DFT results

| formula | symmetry | theory | electronic specific heat coefficient C<sub>el</sub>/T [mJ/(mol K²)] |
|---|---|---|---|
| NbIr<sub>5</sub> | Cmmm | PBEsol+DMFT | 9.084 |